rev-vdW-DF2 predicts that cubic Zr-Zn-Ga compound ZrZn2Ga (Fm-3m, #225) has a unit-cell volume of 269.0 Å³ and a number of formula units Z of 4. MACE-MPA-0 (machine-learned potential) gives monoclinic InGa2Al3As4BiSb (Cm, #8) a unit-cell volume of 650.1 Å³ and a number of formula units Z of 2. DFT-LDA predicts that In2TeSe (R3m) has a unit-cell volume (hexagonal axes) of 371.6 Å³ and a number of formula units Z of 3. r²SCAN predicts that Ni5Be5P (R3m) has a unit-cell volume (hexagonal axes) of 300.3 Å³ and a number of formula units Z of 3. GGA-PBE predicts that monoclinic Ti-Al compound Ti3Al4 (C2/m, #12) has a unit-cell volume (14 atoms) of 229.7 Å³. r²SCAN predicts that Sr4La5C18 (C2/c) has a unit-cell volume of 1941 Å³, a number of formula units Z of 4 and a volume per atom of 17.97 Å³. GGA-PBEsol predicts that P2FeGaO6 (R3m) has a unit-cell volume (hexagonal axes, Z = 3) of 379.2 Å³. DFT-LDA gives Ti2MoAlN2 (Imm2) a unit-cell volume (Z = 2) of 139.2 Å³. DFT-LDA predicts that monoclinic Sb2SeSTe (Cc, #9) (remark: doubtful: it relaxed to a cell whose proportions differ from the given one's by over 8%) has a unit-cell volume (Z = 4) of 559.4 Å³. r2SCAN+rVV10 gives rhombohedral potassium neodymium erbium selenide (K4NdEr3Se8) (R-3m, #166) a unit-cell volume (hexagonal axes) of 1369 Å³ and a number of atoms in the cell of 48. GGA-PBE predicts that cubic iridium arsenide (IrAs2) (Pa-3, #205) has a unit-cell volume of 217.0 Å³ and a number of formula units Z of 4. EAM (force field) gives rhombohedral Co-Cu-Al compound Co2CuAl2 (R3m, #160) a unit-cell volume (hexagonal axes) of 200.2 Å³ and a number of formula units Z of 3. PBE+D3(BJ) predicts that trigonal cadmium mercury zinc telluride (CdHgZnTe3) (P3m1, #156) has a unit-cell volume (Z = 1) of 200.7 Å³. GGA-PBEsol gives tetragonal cadmium indium selenide (CdIn2Se4) (I4/m, #87) a unit-cell volume (Z = 2) of 394.5 Å³. r2SCAN+rVV10 gives rhombohedral La5Te4Br (R-3m, #166) a unit-cell volume (hexagonal axes) of 977.1 Å³, a number of formula units Z of 3 and a volume per atom of 32.57 Å³. GGA-PBEsol gives tetragonal silver indium tin antimonide (Ag4InSn2Sb) (I4/mmm, #139) a unit-cell volume of 365.2 Å³, a number of formula units Z of 2 and a volume per atom of 22.83 Å³. r2SCAN+rVV10 gives orthorhombic tantalum tungsten antimonide (Ta3W2Sb) (Pmm2, #25) a unit-cell volume of 417.6 Å³ and a number of atoms in the cell of 24. rev-vdW-DF2 predicts that rhombohedral Ga5B2N5P2 (R3m, #160) has a unit-cell volume (hexagonal axes) of 477.7 Å³ and a number of formula units Z of 3. r²SCAN gives orthorhombic LuSeF (Pnma, #62) a unit-cell volume (Z = 4) of 242.9 Å³ and a volume per atom of 20.24 Å³. MACE-MPA-0 (machine-learned potential) predicts that LiMg2AlO4 (I-42m) has a unit-cell volume (16 atoms) of 182.9 Å³. PET-OMAD-S (machine-learned potential) gives cubic zirconium telluride (ZrTe) (Fm-3m, #225) a unit-cell volume of 194.2 Å³ and a number of atoms in the cell of 8. GGA-PBEsol predicts that monoclinic Pd-Cu compound Pd7Cu5 (C2/m, #12) has a unit-cell volume (24 atoms) of 320.2 Å³. HSE predicts that fct FePt has a unit-cell volume (Z = 1) of 28.34 Å³. PET-OMAD-S+D3(BJ) (machine-learned potential) predicts that orthorhombic B4N3P (Imm2, #44) has a unit-cell volume of 167.1 Å³ and a number of atoms in the cell of 16.